Computed values

With r2SCAN, we obtain for MgSn2F6 [P21/c, monoclinic] a slope of Eg versus pressure of -110 meV/GPa, a calculated band gap volume deformation potential of 0.99 eV, a calculated aV (lowest direct gap) of 0.26 eV and a B of 9.0 GPa.
With r2SCAN, we obtain for Ca2PdNbO6 [P21/m, monoclinic] a slope of Eg versus pressure of -19.2 meV/GPa, a calculated band gap volume deformation potential of 2.98 eV, a calculated aV (lowest direct gap) of 3.32 eV, a logarithmic derivative of the magnetic moment with respect to volume of 0.32 and a B of 156 GPa.